Simulation summary

formula; space group; functional; remark; net moment per formula unit [μB]
Sr2FeCuO4; C2/m; PBE0; -; 0.00
WGe2; I4/mmm; r²SCAN; -; 0.00
EuNiGe3; I4mm; BEEF-vdW; other calculations of this phase find no net moment; 6.77
Fe2Pt3Pd3; P-4m2; PBEsol; another spin order may be lower; 8.66
CdMnS2; Pmm2; LDA; not the ground state; 5.0
tolbachite (CuCl2); -; rev-vdW-DF2; other calculations of this phase find no net moment; 0.92
BaLa4Ir2Sn; I4/mcm; PBE; -; 0.00
VWS2Se2; P-3m1; HSE03; another spin order may be lower; 1.03
YNiIn2; Cmcm; r²SCAN; -; 0.00
WFe2Ni; I-4m2; r²SCAN; -; 3.31
RbBaTiNbO6; P4mm; r2SCAN+rVV10; -; 0.00
RhSeCl; P63mc; r²SCAN; -; 0.00
BPF6; Pmmn; r2SCAN+rVV10; -; 0.00
MoSi2O7; C2; r²SCAN; -; 0.00
HfTeSe; C2/m; r2SCAN+rVV10; -; 0.00
CaMn3Au2; P6/mmm; r²SCAN; -; 3.97
NaFeS2; I-42d; HSE06; -; 0.00
Y2PtTe2; Pn-3m; r2SCAN+rVV10; -; 0.00
Fe2Ni9Cu; P4/mmm; mTASK; -; 12.79
LiAl(SO3)2·10H2O; P1; r2SCAN+rVV10; -; 0.00
Bi3NbMoO8Cl4; P21/m; r2SCAN+rVV10; -; 0.00
SrCoSi3; I4mm; r²SCAN; -; 0.00
MgMnO2; P3m1; WC; not the ground state; 5.00
Sc2Co; I4/mcm; PBEsol; -; 0.00